Computed values

Formula	Space group	Theory	Valence-band separation Ev1 − Ev2 [eV]
Li4TiSe4	I-42m, #121	DFT-r2SCAN	0.00
CaO2	Pna21	DFT-r2SCAN	0.00
TlPaCl6	C2/m, #12	r2SCAN+rVV10	0.48
Sr2ScO3Br	P4/nmm, #129	r2SCAN+rVV10	0.00
C21H15NO8	P1, #1	r2SCAN+rVV10	0.25
Ra2Ca2P2O	I4/mmm, #139	r2SCAN+rVV10	0.00
K2NaAs	P63/mmc, #194	r2SCAN+rVV10	0.00
Ag6ZnF8	R-3, #148	DFT-r2SCAN	0.00
BaH2Br4	Fdd2, #43	r2SCAN+rVV10	0.06
Sr5(BO3)3Cl	C2221, #20	DFT-r2SCAN	0.01
Sr2CaTi3O9	P4/mmm, #123	DFT-r2SCAN	0.00
AgPbScF6	P-31c, #163	DFT-r2SCAN	0.00
C6H10	P-1, #2	r2SCAN+rVV10	0.28
Tl2PtU3O12	R-3m	DFT-r2SCAN	0.26
LiBeAsO4	I-4, #82	DFT-r2SCAN	0.12
K3La2AcSe6	C2/m, #12	r2SCAN+rVV10	0.00
C10H24N2O2	P21, #4	r2SCAN+rVV10	0.00
Sc2TeSe2	Immm, #71	r2SCAN+rVV10	0.17
Pb4SnTeS4	R3m, #160	r2SCAN+rVV10	0.69
C20H12F6O4	P-1	r2SCAN+rVV10	0.01
RbTlSiTe2S	C2/m, #12	r2SCAN+rVV10	0.00
K3V(O2)4	I-42m	DFT-r2SCAN	0.16
Tl2CaO2	R-3m, #166	r2SCAN+rVV10	0.88
Sr6N3HCl2	P-3m1	DFT-r2SCAN	0.00
TlSe-type TlInS2	-	r2SCAN+rVV10	1.08
BSeF	C2/m, #12	r2SCAN+rVV10	0.34
Fr2NaLuI6	Fm-3m, #225	r2SCAN+rVV10	0.00
CuAl5Te8	C2	r2SCAN+rVV10	0.03
C10H12Br4O	P21, #4	r2SCAN+rVV10	0.09
NaSnVO5	C2/c, #15	DFT-r2SCAN	0.32
BaPbCr2O8	C2/m, #12	DFT-r2SCAN	0.44
K3La2PmTe6	C2/m	r2SCAN+rVV10	0.00